First-principles data

| Formula | Space group | Method | Result |
|---|---|---|---|
| AgHg<sub>2</sub>InTe<sub>2</sub>Se<sub>2</sub> | Fmm2 | DFT-r2SCAN | unit cell volume (Z = 4) 1015 Å³ |
| BaGa2SSeTe2 | Ama2 | PET-MAD-S 1.6 (machine-learned potential) | unit cell volume (28 atoms) 898.4 Å³ |
| Y3ScIn2N6 | Pmmm | DFT-r2SCAN | unit cell volume (12 atoms) 162.8 Å³ |
| CdHg<sub>2</sub>ZnS<sub>4</sub> | Cm | DFT-PBE | unit cell volume 398.5 Å³; number of atoms in the cell 16 |